When WMoGe₄ [P4/mmm] is calculated with PBEsol, the volume is 14.9 Å³/atom.